Simulation summary

When a F interstitial in Zr2MgN (R-3m) is calculated with r2SCAN, the binding energy of a single interstitial F atom is 4.34 eV, the partial atomic volume of a single added F atom is 8.5 Å^3 and the F-induced change in net cell magnetic moment (one atom added) is 0.00 μB.